DFT results

HSE06 gives a neutral vacancy on the platinum sublattice (V_Pt) (site 1 of 3) in Pt4Yb3 in R-3 (28 atoms per supercell) (remark: doubtful: the average over energy may be far from the value at the Fermi level itself, and can even change the other way) a density of states within about 0.4 eV of the Fermi energy of 1.334 states/eV per atom.
r²SCAN gives Al4F15Pd in C2/c (remark: the magnetic order is undecided) a maximum atomic magnetic moment μ_max of 0.63 μB, a net magnetization of 0.05 T and an energy of the lowest non-ferromagnetic order relative to the ferromagnetic state of 0.0 meV per magnetic atom.